Calculated properties

formula  symmetry  theory  result
NbWO5  Amm2  PBEsol  volume of the conventional unit cell 187.9 Å³; number of formula units Z 2
cubic YOF  #216  r2SCAN  volume of the conventional unit cell 156.0 Å³; number of formula units Z 4
Sc₅TiIn₆  #71  r2SCAN  volume of the conventional unit cell 522.5 Å³; number of atoms in the cell 24
Mg₄Ti₃C₂  #166  r2SCAN  volume of the conventional unit cell (hexagonal axes) 442.3 Å³; number of formula units Z 3
TiGeO₄  #30  SevenNet-0 (machine-learned potential)  volume of the conventional unit cell (Z = 2) 120.1 Å³
Ba₃SrNi₂Sb₂O₁₂  #115  CHGNet 0.3.0 (machine-learned potential)  volume of the conventional unit cell 275.4 Å³; number of formula units Z 1
monoclinic HfO₂  -  PBE  volume of the conventional unit cell 140.0 Å³; number of atoms in the cell 12
Ni₂PtO₄  #65  r²SCAN+U  volume of the conventional unit cell 152.5 Å³; number of atoms in the cell 14
Li7W5O16  P1  r²SCAN+U  volume of the conventional unit cell 292.9 Å³; number of formula units Z 1
La2Mn2Ni15  R-3m  r2SCAN  volume of the conventional unit cell (hexagonal axes) 745.6 Å³; number of atoms in the cell 57
Ba₅ZnCd₅  #38  r2SCAN  volume of the conventional unit cell 781.5 Å³; number of atoms in the cell 22
La4PSe3  I4/mmm  vdW-DF3-opt1  volume of the conventional unit cell (16 atoms) 439.0 Å³
Cd₄S₃Te  #8  PBEsol  volume of the conventional unit cell 427.5 Å³; number of formula units Z 2
perovskite KNiF₃  -  r2SCAN  volume of the conventional unit cell 63.70 Å³; number of formula units Z 1; volume per atom 12.74 Å³
Ge₂SnF₈  #12  r²SCAN+rVV10+SOC  volume of the conventional unit cell (22 atoms) 325.0 Å³; volume per atom 14.77 Å³
Mo3Pt5  P4/mmm  SevenNet-0 (machine-learned potential)  volume of the conventional unit cell (8 atoms) 124.2 Å³; volume per atom 15.52 Å³